DFT results

Zr5NiAs3 in P63/mcm
functional: r²SCAN
Zr 4d orbital occupancy per atom: 3.2
occupied Zr 4d band center relative to the Fermi level: -2.29 eV
Ni 3d orbital occupancy per atom: 8.8
occupied Ni 3d band center relative to the Fermi level: -2.18 eV
As 4s orbital occupancy per atom: 1.5
occupied As 4s band center relative to the Fermi level: -11.80 eV